First-principles data

compound, symmetry, method, net moment [μB/formula unit]
NiCu, "Pm-3m, No. 221", DFT (r2SCAN), 0.27
Ru2OsIr, "Pmm2, No. 25", DFT (r2SCAN), 0.00
CoFe2Te3, Pmmn, DFT (r2SCAN), 0.00
TiNb2Co2NiSi3, "P21/c, No. 14", DFT (r2SCAN), 0.00
HfTiMn2FeSi, "Cmc21, No. 36", DFT (r2SCAN), 4.9
NaCoTi3O8, "Cm, No. 8", PBE+U, 0.00
Ti2RuOs3Ge2, "P4/nmm, No. 129", DFT (r2SCAN), 0.00
Sr5Ru3H16, Imm2, DFT (r2SCAN), 0.00